{"compound": "Sr2NH", "space_group": "P-3m1", "method": "r²SCAN", "volume [Å³ per atom]": 19.8}
{"compound": "CaLa2Ru", "space_group": "C2/m", "method": "r²SCAN", "density of states within about 0.2 eV of the Fermi level [states/eV per atom]": 0.731}